Calculated properties

monoclinic strontium tin oxide (Sr4SnO5) [Cm] by DFT (r2SCAN) => unit cell volume 1379 Å³, number of formula units Z 8, volume per atom 17.24 Å³
orthorhombic Cu1 Hf1 Rb1 S2 Te1 [Cmcm] by r2SCAN+rVV10 => unit cell volume (24 atoms) 621.8 Å³, volume per atom 25.91 Å³